Calculated properties

According to r²SCAN with HSE06 band edges, a N dopant on a Ge site (N_Ge) in monoclinic ordered Ge0.3125Si0.6875 (space group Cm) (Wyckoff site 2a, x = 0.53, y = 0, z = 0.61) has a unpaired electrons (charge +1) of 0.00, a unpaired electrons (charge 0) of 1 and a unpaired electrons (charge -1) of 0.00.
At the r²SCAN+SOC level, wurtzite CuI (space group P6_3mc) shows a undoped Seebeck coefficient with scattering by density of states (900 K) of -919 μV/K.
At the r²SCAN+D4 level, an As dopant on a S site (As_S) in triclinic InHS (space group P-1) (on 1 of 8 sublattice sites) shows a substitution energy of 2.1 eV.
According to r²SCAN+rVV10, monoclinic TaTlCl6 (space group C2/c) has a hole mass (at 3° from a) of 4.2 m_e, a hole mass (at 3° from the normal to the ab plane) of 8.0 m_e and a hole mass (along b) of 9.2 m_e.
According to DFT-r2SCAN, a random mixed crystal of Zr0.25Sc0.75B12 (space group Fm-3m) has a mixing energy of -1.6 meV/atom, an interaction parameter of -0.114 eV per shared site, a density of 3.06 g/cm³ and a volume above Vegard's law of -0.3 %.
According to r²SCAN+U, trigonal Fe3Ca3SbSi2O14 (space group P321) has a volume of 13 Å³/atom.
According to DFT-r2SCAN, Zr2FePdSb2 (space group I-42d) (at 300 K) has a cubic forces at classical thermal displacements percent of harmonic of 13, a four phonon percent of heat carrying phonons scattering of 3 and a tunnelling percent of conductivity of 3.
According to DFT-r2SCAN, orthorhombic Nb5Si (space group Cmmm) has a mean Bader charge (Nb) of 0.24 e and a mean Bader charge (Si) of -1.18 e.
According to DFT-r2SCAN, orthorhombic Ga4ZnBa3 (space group Pmmn) has a plasma frequency of 1.91 eV, a rms Fermi velocity of 3.33 ×10⁵ m/s, a resistivity times mean free path of 54.0 ×10⁻¹⁶ Ω m², a lowest plasma frequency of 0.98 eV, a highest plasma frequency of 2.92 eV and a resistivity times mean free path along best axis of 30.7 ×10⁻¹⁶ Ω m².
At the DFT-r2SCAN level, Sc2PdCuAl4 (space group Amm2) shows an electrons per atom (filled shells, Al 3p) of 2.4 and a band centre from the Fermi level (filled shells, Al 3p) of -3.19 eV.
According to r²SCAN+U, CoNb2O6 (space group Pbcn) has a hole mass (along a) of 4.3 m_e, a hole mass (along c) of 5.3 m_e and a hole mass (along b) of 6.5 m_e.
At the DFT-PBEsol level, tetragonal Ga2RhV5 (space group P-4m2) shows a volume of 13 Å³/atom.